First-principles data

Q: What does DFT (r2SCAN) give for crystalline MoWC₂ in contact with a-ZrO₂, with 2 interfacial O atoms per nm² (remark: a learned potential made the glass; this method failed its lab check)?
A: The effective workfunction Φ_eff is 4.609 eV.

Q: What does DFT (r2SCAN) give for crystalline MoC on amorphous Al2O3 with 7 O/nm² between them (remark: a learned potential made the glass; this method failed its lab check)?
A: The effective workfunction Φ_eff is 5.162 eV.

Task: estimate the DFT (r2SCAN) result for crystalline Zr₃HfN₄ in contact with a-Al₂O₃, with 4.5 interfacial O atoms per nm² (remark: a learned potential made the glass; this method failed its lab check).
Answer: effective workfunction Φ_eff 4.269 eV

Task: estimate the DFT (r2SCAN) result for crystalline Ti₃AlN₄ in contact with a-HfSiO₄, with 4.5 interfacial O atoms per nm² (remark: a learned potential made the glass; this method failed its lab check).
Answer: effective workfunction Φ_eff 5.039 eV

Q: What does DFT (r2SCAN) give for Cd3W on amorphous ZrO2 (remark: a learned potential made the glass; this method failed a lab check: effective work function on HfO₂)?
A: The effective workfunction Φ_eff is 3.877 eV.

Q: What does DFT (r2SCAN) give for Pb₃Ir in contact with a-ZrO₂ (remark: a learned potential made the glass; this method failed a lab check: effective work function on HfO₂)?
A: The effective workfunction Φ_eff is 4.133 eV.

Q: What does DFT (r2SCAN) give for crystalline IrPt in contact with a-HfO₂, with 7 interfacial O atoms per nm² (remark: a learned potential made the glass; this method failed its lab check)?
A: The effective workfunction Φ_eff is 6.263 eV.